Co2PdNi5 (R3m) by PET-OMat-S (machine-learned potential) => cell volume V (hexagonal axes) 275.5 Å³, number of formula units Z 3, volume per atom 11.48 Å³
HgZnSe<sub>2</sub> (R3m) by r2SCAN => unit cell volume (hexagonal axes, 12 atoms) 312.3 Å³, volume per atom 26.02 Å³